Calculated properties

CoV [Pm-3m] / MACE-MPA-0 (machine-learned potential) / unit cell volume 24.02 Å³ / number of formula units Z 1